Calculated properties

1. Li2 Si1 in R$\bar{3}$m, #166: DFT (r2SCAN) crystal density 1.38 g/cm³, decomposition energy (negative if stable) 37 meV atom⁻¹, cohesive energy E$_{c}$ 2.84 eV per atom, DOS at E$_{F}$ 0.17 per eV per atom [experiment: Li2 Si1 (C2/m): density 1.364 g/cm³]
2. amorphous In–Ge–Se (18 at.% In, 37 at.% Ge and 45 at.% Se): r²SCAN+rVV10 (remark: a learned potential made the glass) mass per unit volume 5.231 g/cm³, elastic modulus (E) 35.329 GPa, average coordination number Z 3.347, average bond length 2.589 Å, formation energy E$_{f}$ -0.232 eV per atom
3. Cu2 Hf1 Ni1 Te8 in P$\bar{3}$m1, #164: r²SCAN+rVV10 crystal density 7.63 g/cm³, decomposition energy (negative if stable) 79 meV atom⁻¹, cohesive energy E$_{c}$ 3.58 eV per atom, DOS at E$_{F}$ 0.70 per eV per atom
4. amorphous In20Ga8S66Se6: r²SCAN+rVV10 (remark: a learned potential made the glass) volumetric mass density 3.55 g/cm³
5. O4 Ru1 Sr1 in I4$_{1}$/a, #88: DFT (r2SCAN) crystal density 4.80 g/cm³, decomposition energy (negative if stable) -2 meV atom⁻¹, cohesive energy E$_{c}$ 5.05 eV per atom
6. silver dicyanamide in Cmcm, #63: r²SCAN+D3(BJ) crystal density 3.550 g/cm³, mean nearest-neighbor separation 1.333 Å, cell parameter a 3.420 Å, unit-cell edge length b 5.923 Å, average of the 2 shortest interatomic distances from the Ag site 2.054 Å
7. Ru5 Ta4 in P$\bar{1}$, #2, non-spin-polarized: DFT (r2SCAN) crystal density 14.60 g/cm³, cohesive energy E$_{c}$ 7.44 eV per atom, DOS at E$_{F}$ 0.619 per eV per atom
8. tetragonal bismuth titanate: DFT (r2SCAN) crystal density 8.18 g/cm³ [experiment: density 7.96 g/cm³ (tetragonal)]